First-principles data

According to DFT (PBEsol), LiCdAuSn (space group F-43m) has a unit cell volume of 300.1 Å³, a number of formula units Z of 4 and a volume per atom of 18.76 Å³.
At the BEEF-vdW level, BaSnPbO3 (space group Cc) shows a unit cell volume of 548.6 Å³ and a number of atoms in the cell of 24.
According to DFT-LDA, β-indium monoselenide has a unit cell volume (Z = 4) of 227.6 Å³.
According to PET-OMat-S (machine-learned potential), orthorhombic strontium stannate (space group Pnma) has a unit cell volume (Z = 4) of 275.5 Å³.
At the r2SCAN+D4 level, GdNi (space group Cmcm) shows a unit cell volume of 161.0 Å³ and a number of atoms in the cell of 8.
At the r2SCAN+rVV10 level, CsRb2LaBr6 (space group P2_1/c) shows a unit cell volume (Z = 2) of 821.4 Å³.
At the r2SCAN meta-GGA level, Ba2BiTaO6 (space group C2/m) shows a unit cell volume of 316.1 Å³, a number of formula units Z of 2 and a volume per atom of 15.80 Å³.
According to r2SCAN+U+rVV10, Cu3SiO4 (space group I-42m) has a unit cell volume (Z = 2) of 175.2 Å³.
At the r2SCAN meta-GGA level, Ba3Ta4O12 (space group P4/mmm) shows a unit cell volume (Z = 1) of 264.7 Å³.
According to SevenNet-l3i5 (machine-learned potential), ordered Mg0.5Zn0.5TiO3 (space group C2/c) has a unit cell volume of 527.7 Å³ and a number of atoms in the cell of 40.
According to DFT (PBEsol), HfSnO4 (space group P4/mmm) has a unit cell volume of 64.76 Å³, a number of atoms in the cell of 6 and a volume per atom of 10.79 Å³.
At the r2SCAN meta-GGA level, NaAgFe2S4 (space group I-4) shows a unit cell volume (Z = 2) of 347.0 Å³ and a volume per atom of 21.69 Å³.
At the PET-OMat-S (machine-learned potential) level, CoPt (space group Pmma) (remark: not the ground state) shows a unit cell volume (4 atoms) of 53.93 Å³.
According to r2SCAN+rVV10, fluorite-type platinum dialuminide has a unit cell volume of 204.6 Å³ and a number of formula units Z of 4.
At the r2SCAN+D3(BJ) level, Ag2Se3 (space group R-3m) shows a unit cell volume (hexagonal axes) of 305.2 Å³, a number of formula units Z of 3 and a volume per atom of 20.35 Å³.
At the rVV10 level, thallium fluoride (space group P4/nmm) shows a unit cell volume (Z = 2) of 86.00 Å³ and a volume per atom of 21.50 Å³.
According to r2SCAN meta-GGA, beta-silicon nitride has a unit cell volume (14 atoms) of 145.6 Å³.
According to DFT (PBEsol), PbCdSb4O12 (space group P-31m) has a unit cell volume of 246.0 Å³ and a number of atoms in the cell of 18.
According to MACE-MPA-0 (machine-learned potential), cobalt monogermanide (space group Pnma) has a unit cell volume (8 atoms) of 105.9 Å³ and a volume per atom of 13.24 Å³.
At the r2SCAN meta-GGA level, Mn5Ga (space group Cmmm) shows a unit cell volume (Z = 2) of 175.7 Å³.
According to r2SCAN+U, KMn2O3 (space group Immm) has a unit cell volume of 156.6 Å³ and a number of atoms in the cell of 12.
At the r2SCAN+D3(BJ) level, strontium astatide (space group P-3m1) shows a unit cell volume of 146.4 Å³ and a number of atoms in the cell of 3.
According to EAM (force field), awaruite (Ni3Fe) has a unit cell volume of 41.47 Å³ and a number of atoms in the cell of 4.
According to r2SCAN+rVV10, MgAlPO (space group P2) has a unit cell volume of 733.4 Å³, a number of atoms in the cell of 48 and a volume per atom of 15.28 Å³.
According to r2SCAN meta-GGA, LaMg2In2 (space group P4/nmm) has a unit cell volume (10 atoms) of 263.9 Å³.
According to DFT (PBEsol), PtAg3Sn4 (space group P2/m) has a unit cell volume (8 atoms) of 173.8 Å³ and a volume per atom of 21.73 Å³.
At the MEAM (force field) level, wurtzite AlN (space group P63mc) shows a unit cell volume (Z = 2) of 41.76 Å³.
At the r2SCAN meta-GGA level, Ti2MoZn (space group P4/mmm) shows a unit cell volume of 62.68 Å³, a number of atoms in the cell of 4 and a volume per atom of 15.67 Å³.
According to r2SCAN meta-GGA, Sc3AgN (space group Imma) has a unit cell volume (20 atoms) of 343.0 Å³.
At the r2SCAN+rVV10 level, BaCa2Sb2 (space group I4/mmm) shows a unit cell volume (10 atoms) of 366.4 Å³.
According to r2SCAN+rVV10, C4H4CuN2O4Re (space group P21/c) has a unit cell volume (Z = 4) of 737.9 Å³.
At the r2SCAN meta-GGA level, Sr(HF2)2 (space group Fddd) shows a unit cell volume (Z = 8) of 689.4 Å³.